Simulation summary

Within r2SCAN+rVV10, Ba$_{2}$MgPd$_{2}$Al (Ibam) is found to have a ρλ figure of merit along the worst transport axis of 68.2 ×10⁻¹⁶ Ω m².
LiBaFeF$_{6}$ (P312) was studied in DFT-HSE06, where its max abs(m) in Fe atomic spheres equals 4.12 Bohr magnetons.
Within r2SCAN+rVV10, Y$_{6}$IrAs$_{2}$ (P$\bar{6}$2m) is found to have a mean Bader charge on yttrium atoms of 1.31 e, a mean Bader charge on iridium atoms of -3.55 e and a mean Bader charge on arsenic atoms of -2.17 e.
Within r2SCAN+rVV10, MoSe (P63/m) is found to have a net magnetic moment μ of 0.00 μB per atom.
Within DFT-r2SCAN, RbInH$_{2}$ (Pnma) is found to have a minimum indium–hydrogen bond distance d$_{min}$ of 1.82 Å and a minimum rubidium–hydrogen bond distance d$_{min}$ of 2.95 Å.
Ti$_{3}$CuN (Cmcm) was studied in DFT-r2SCAN, where its G equals 94.7 GPa, its E-modulus equals 241 GPa, its Poisson coefficient equals 0.27, its volumetric mass density equals 5.63 g/cm^3, its inverse volume compressibility equals 174 GPa and its universal elastic anisotropy index equals 0.11.
Li$_{3}$CrH$_{7}$ (Cm) was studied in r2SCAN shifted to the HSE06 gap, where its direct optical absorption onset E$_{onset}$ at 1 μm⁻¹ equals 4.10 eV, its calculated absorption onset relative to the band gap equals 0.11 eV, its direct optical absorption onset E$_{onset}$ at 10 μm⁻¹ equals 4.35 eV, its direct-transition absorption coefficient α(589 nm) equals 0.00 per μm and its theoretical maximum power conversion efficiency of a 0.5 μm thick solar cell from direct absorption equals 0.0 %.
Fm-3m Xe(111) on P-3m1 SrMg2As2(0001), fit 3 was studied in r2SCAN+rVV10 with HSE06 band edges, where its valence band offset (Xe relative to SrMg$_{2}$As$_{2}$) equals -4.16 eV and its conduction band offset (Xe relative to SrMg$_{2}$As$_{2}$) equals 0.955 eV.